Computed values

optPBE-vdW gives rocksalt indium mononitride in Fm$\bar{3}$m a density of states within about 0.2 eV of the Fermi level of 0.086 states/eV per atom.

revTPSS gives Al2 Ga2 Lu1 in I4/mmm a density of states within about 0.2 eV of the Fermi level of 0.379 states/eV per atom.

r2SCAN+rVV10 gives SnGe2Se6 in C2/m (on the lattice of SnPt2Se6) a density of states within about 0.2 eV of the Fermi level of 0.239 states/eV per atom.

PBEsol predicts that the In4 Mg5 Pd4 (110) surface in I4/m (t$_{film}$ = 8.6 Å) (remark: doubtful) has a density of states within about 0.2 eV of the Fermi level of 0.355 states/eV per atom.

SOGGA11 predicts that Ce1 In1 Rh1 in P$\bar{6}$2m has a density of states within about 0.2 eV of the Fermi level of 1.485 states/eV per atom.

HSE06 predicts that RhAs in P63/mmc has a density of states within about 0.2 eV of the Fermi level of 0.440 states/eV per atom and a mean Fermi velocity of 7.703 10⁵ m/s.

LDA (VWN) predicts that AgCuSn4 in P4/mmm has a density of states within about 0.2 eV of the Fermi level of 0.467 states/eV per atom.

LDA gives Be1 Se2 Sn1 in P6$_{3}$mc a density of states within about 0.2 eV of the Fermi level of 0.079 states/eV per atom.

r2SCAN gives C1 Hf1 Mo3 N3 in P4mm (at the lattice parameters of Ti$_{3}$HfCN$_{3}$) a density of states within about 0.2 eV of the Fermi level of 0.540 states/eV per atom.

TPSS gives Ge1 Nb1 Ni1 in F$\bar{4}$3m a density of states within about 0.2 eV of the Fermi level of 0.924 states/eV per atom and a mean Fermi velocity of 3.056 10⁵ m/s.

LDA gives Al5 Ta1 in P4/mmm a density of states within about 0.2 eV of the Fermi level of 0.569 states/eV per atom.

WC predicts that Au1 Ga2 Mg4 Pt3 in C2 (+1% isotropic strain within the (001) plane) has a density of states within about 0.2 eV of the Fermi level of 0.321 states/eV per atom, an energy relative to the unstrained cell of 2.023 meV/atom and a mean in-plane stress, positive in tension of 1.696 GPa.

OFR2 predicts that C1 O1 Zr2 in R$\bar{3}$m (ε_[0001] = -1%, uniaxial) has a density of states within about 0.2 eV of the Fermi level of 0.298 states/eV per atom, a mean Fermi velocity of 6.813 10⁵ m/s, an energy relative to the unstrained cell of 1.054 meV/atom and a uniaxial stress, positive in tension of -2.471 GPa.

LDA (VWN) predicts that Ga1 S1 Te1 Tl1 in P3m1 has a density of states within about 0.2 eV of the Fermi level of 0.117 states/eV per atom.

r2SCAN predicts that C1 N2 Ti3 in P$\bar{3}$m1 has a density of states within about 0.2 eV of the Fermi level of 0.374 states/eV per atom, a Drude plasma energy (mean over directions) of 6.561 eV, a Drude plasma energy (in the basal plane) of 6.571 eV, a Drude plasma energy (along c) of 6.541 eV, a resistivity times mean free path, ρλ (mean over directions) of 7.788 10⁻¹⁶ Ω m² and a resistivity times mean free path, ρλ (in the basal plane) of 7.780 10⁻¹⁶ Ω m².

AM05 predicts that C2 In2 Nb1 Zr3 in P3m1 has a density of states within about 0.2 eV of the Fermi level of 0.363 states/eV per atom.

r2SCAN gives Ge1 Si1 Sn1 in P$\bar{3}$m1 (+3% isotropic strain within the (0001) plane) a density of states within about 0.2 eV of the Fermi level of 0.042 states/eV per atom, an energy relative to the unstrained cell of 19.68 meV/atom and a mean in-plane stress, positive in tension of 3.983 GPa.

SCAN+rVV10 gives Ga1 Ni1 Pt2 in P4/mmm a density of states within about 0.2 eV of the Fermi level of 0.400 states/eV per atom, a mean Fermi velocity of 3.661 10⁵ m/s, a spin polarisation near the Fermi level of -49.41 % and a largest spin moment on one atom of 0.762 μB.

SCAN gives ordered Mo$_{2}$BSn$_{0.5}$Ge$_{0.5}$ in P$\bar{6}$m2 a density of states within about 0.2 eV of the Fermi level of 0.446 states/eV per atom.

mBEEF gives Cu4 Ir1 Ta1 in F$\bar{4}$3m a density of states within about 0.2 eV of the Fermi level of 0.207 states/eV per atom.

SOGGA predicts that Ge1 Pt4 S5 in R$\bar{3}$m has a density of states within about 0.2 eV of the Fermi level of 0.460 states/eV per atom.

r2SCAN+D4 gives Si1 Sr1 Zn1 in P6$_{3}$/mmc (at the lattice parameters of BaZnSi) a density of states within about 0.2 eV of the Fermi level of 0.261 states/eV per atom.

SCAN gives Ba1 Sn1 in P6$_{3}$/mmc (at the lattice parameters of BaBi) (remark: doubtful) a density of states within about 0.2 eV of the Fermi level of 1.526 states/eV per atom.

HISS gives dimolybdenum nitride (Mo$_{2}$N) in R$\bar{3}$m a density of states within about 0.2 eV of the Fermi level of 0.390 states/eV per atom and a mean Fermi velocity of 4.912 10⁵ m/s.

HISS gives In1 Pb1 Sb2 in R$\bar{3}$m a density of states within about 0.2 eV of the Fermi level of 0.463 states/eV per atom and a mean Fermi velocity of 9.644 10⁵ m/s.

PBEsol+SOC gives Au2 Ba1 La1 Sn2 in P$\bar{3}$m1 a density of states within about 0.2 eV of the Fermi level of 0.435 states/eV per atom.

r2SCAN gives Ge3 Pb1 S4 in Pmmm a density of states within about 0.2 eV of the Fermi level of 0.011 states/eV per atom.

HISS+SOC predicts that Au2 Sn1 Zn1 in Fm$\bar{3}$m (at the lattice parameters of MgAu$_{2}$Sn) has a density of states within about 0.2 eV of the Fermi level of 0.394 states/eV per atom and a mean Fermi velocity of 11.67 10⁵ m/s.

optB88-vdW gives Cu2 Ni1 Sc3 in P4/mmm (at the lattice parameters of Sc$_{3}$NiZn$_{2}$) a density of states within about 0.2 eV of the Fermi level of 0.807 states/eV per atom.

HSE12 predicts that Mo1 Pt1 Rh1 Ta1 in Pmmm has a density of states within about 0.2 eV of the Fermi level of 0.278 states/eV per atom and a mean Fermi velocity of 10.03 10⁵ m/s.

BLYP predicts that La3 Rh1 Sn2 Zn3 in P$\bar{6}$2m has a density of states within about 0.2 eV of the Fermi level of 0.393 states/eV per atom.

WC predicts that Ir2 Mo1 in P6/mmm has a density of states within about 0.2 eV of the Fermi level of 0.949 states/eV per atom and a mean Fermi velocity of 5.203 10⁵ m/s.